Simulation summary

[HSE06] tetragonal zirconium oxide sulfide (101) (P4/nmm), S termination above O, from the bulk band edges: surface ionization potential (IP) = 6.8 eV
[r2SCAN+rVV10] orthorhombic TaNbSe3 (Ama2): minimum tantalum–selenium bond distance d_min = 2.54 Å, minimum niobium–selenium bond distance d_min = 2.56 Å
[PBEsol] Ag3Zn4Al4 (P-1), (100) surface, 14.1 Å film: density of states within about 0.2 eV of the Fermi energy = 0.299 states/eV per atom
[HSE06+D3] triclinic AsCl2Br (P1) (remark: without LO-TO splitting): highest phonon wavenumber at q = 0 (without LO–TO splitting) = 388 cm^-1
[LDA] rhombohedral Sn6CSi3 (R3m): V/N = 24 Å³ per atom
[MS-PBEl] Ta4Cu5 (I4/mmm): calculated energy gap = 0.0 eV
[r2SCAN+rVV10] InBr(010)/TiO2(100) [P42/mnm] junction: interfacial work of separation = 0.30 J m-2, closest atomic contact across the interface = 2.86 Å, interface dipole Δ = -0.80 eV
[PET-OMAD-S (machine-learned potential)] orthorhombic Li2PbSSe2 (Cmc21): formation energy per atom = -0.7 eV atom⁻¹
[r2SCAN] Hf2Ag3In2 (C2/m): N(EF) with SOC = 0.55 per eV per atom
[r2SCAN shifted to the HSE06 gap] tetragonal Ag5AlF8 (I-4): calculated absorption onset relative to the band gap = 0.61 eV, photon energy at which the direct absorption coefficient reaches 10 μm⁻¹ = 5.14 eV, linear absorption coefficient (direct transitions, 589 nm) = 0.00 per μm, maximum theoretical PV efficiency for a 0.5-micrometer-thick absorber (direct absorption only) = 7.2 %
[r2SCAN] monoclinic Zr2Ti2Ge3 (C2/m): cell length a = 12.13 Å, b = 3.837 Å, c-axis lattice parameter = 6.242 Å, mass per unit volume = 5.781 g/cm^3, mean nearest-neighbour distance = 2.567 Å, lattice parameter β (conventional cell) = 101.2 deg
[LDA] YLuTi2O6 (P-3m1): net magnetization = 0.0 Bohr magnetons per atom